DFT results

At the r2SCAN+rVV10 level, AgTaO(SeO3)2 (space group Cmcm, No. 63) shows a hole density-of-states effective mass of 9.9 m_e, an effective DOS Nv (T = 300 K) of 7.9e+20 per cm³ and a ΔE(VB1–VB2) of 0.00 eV.
According to r2SCAN+rVV10, InSnF3 (space group Cmcm) has a hole density-of-states effective mass of 3.4 m_e, an effective DOS Nv (T = 300 K) of 1.6e+20 per cm³ and a ΔE(VB1–VB2) of 0.00 eV.